With HSE03, we obtain for Au₆NiBi (space group P4/mmm) a cell volume (8 atoms) of 145.7 Å³.
With r²SCAN, we obtain for In₂O₃ (space group C2/m) a cell volume V (20 atoms) of 265.4 Å³ and a volume per atom of 13.27 Å³.
Calculations on YHfN2 (space group R-3m) with r²SCAN yield a unit-cell volume (hexagonal axes, Z = 3) of 154.5 Å³.
Calculations on LiYGe (space group P-62m) with r²SCAN yield a unit cell volume of 184.2 Å³ and a number of formula units Z of 3.